Simulation summary

r²SCAN run on Sr2LaAg2 [P4/mbm] finished: ε2 at 0.5 eV excluding the intraband (Drude) term = 59, ε2 at 0.75 eV excluding the intraband (Drude) term = 46, ε2 at 1 eV excluding the intraband (Drude) term = 33, ε2 at 1.25 eV excluding the intraband (Drude) term = 20, ε2 at 1.5 eV excluding the intraband (Drude) term = 16, ε2 at 2 eV excluding the intraband (Drude) term = 13
r2SCAN+rVV10 run on GeNb2Se6 [C2/m] finished: ε2 at 0.5 eV excluding the intraband (Drude) term = 9.7, ε2 at 0.75 eV excluding the intraband (Drude) term = 6.5, ε2 at 1 eV excluding the intraband (Drude) term = 9.7, ε2 at 1.25 eV excluding the intraband (Drude) term = 10, ε2 at 1.5 eV excluding the intraband (Drude) term = 13, ε2 at 2 eV excluding the intraband (Drude) term = 10
r²SCAN run on La2Mg4RuAg [Amm2] finished: ε2 at 0.5 eV excluding the intraband (Drude) term = 75, ε2 at 0.75 eV excluding the intraband (Drude) term = 45, ε2 at 1 eV excluding the intraband (Drude) term = 30, ε2 at 1.25 eV excluding the intraband (Drude) term = 25, ε2 at 1.5 eV excluding the intraband (Drude) term = 23, ε2 at 2 eV excluding the intraband (Drude) term = 17
r²SCAN run on TiNbC2 [R-3m] finished: ε2 at 0.5 eV excluding the intraband (Drude) term = 18, ε2 at 0.75 eV excluding the intraband (Drude) term = 8.9, ε2 at 1 eV excluding the intraband (Drude) term = 7.1, ε2 at 1.25 eV excluding the intraband (Drude) term = 7.1, ε2 at 1.5 eV excluding the intraband (Drude) term = 7.9, ε2 at 2 eV excluding the intraband (Drude) term = 8.1
r²SCAN run on Y5PtCu4 [P4/mmm] finished: ε2 at 3 eV excluding the intraband (Drude) term = 6.2, ε2 at 5 eV excluding the intraband (Drude) term = 10
r²SCAN run on Sr5Al4 [C2/m] finished: ε2 at 3 eV excluding the intraband (Drude) term = 7.3, ε2 at 5 eV excluding the intraband (Drude) term = 3.7
r²SCAN run on Hf2TiRh3 [P-3m1] finished: ε2 at 0.5 eV excluding the intraband (Drude) term = 47, ε2 at 0.75 eV excluding the intraband (Drude) term = 27, ε2 at 1 eV excluding the intraband (Drude) term = 16, ε2 at 1.25 eV excluding the intraband (Drude) term = 11, ε2 at 1.5 eV excluding the intraband (Drude) term = 9.6, ε2 at 2 eV excluding the intraband (Drude) term = 6.8
r²SCAN run on YSc5Pt6 [Cmmm] finished: ε2 at 3 eV excluding the intraband (Drude) term = 3.1, ε2 at 5 eV excluding the intraband (Drude) term = 18
r2SCAN+rVV10 run on SrZrTe4 [Cmcm] finished: ε2 at 0.5 eV excluding the intraband (Drude) term = 18, ε2 at 0.75 eV excluding the intraband (Drude) term = 12, ε2 at 1 eV excluding the intraband (Drude) term = 9.3, ε2 at 1.25 eV excluding the intraband (Drude) term = 7.8, ε2 at 1.5 eV excluding the intraband (Drude) term = 9.2, ε2 at 2 eV excluding the intraband (Drude) term = 8.6
r²SCAN run on V12MoSi3 [Pmmm] finished: ε2 at 3 eV excluding the intraband (Drude) term = 21, ε2 at 5 eV excluding the intraband (Drude) term = 11
r2SCAN+U run on Ba3Mn2ScO9 [P-3m1] finished: ε2 at 0.5 eV excluding the intraband (Drude) term = 6.6, ε2 at 0.75 eV excluding the intraband (Drude) term = 2.0, ε2 at 1 eV excluding the intraband (Drude) term = 0.73, ε2 at 1.25 eV excluding the intraband (Drude) term = 0.16, ε2 at 1.5 eV excluding the intraband (Drude) term = 0.07, ε2 at 2 eV excluding the intraband (Drude) term = 3.1
r2SCAN+rVV10 run on Ba3Ag4Bi4 [Immm] finished: ε2 at 0.5 eV excluding the intraband (Drude) term = 6.3, ε2 at 0.75 eV excluding the intraband (Drude) term = 7.2, ε2 at 1 eV excluding the intraband (Drude) term = 12, ε2 at 1.25 eV excluding the intraband (Drude) term = 11, ε2 at 1.5 eV excluding the intraband (Drude) term = 11, ε2 at 2 eV excluding the intraband (Drude) term = 20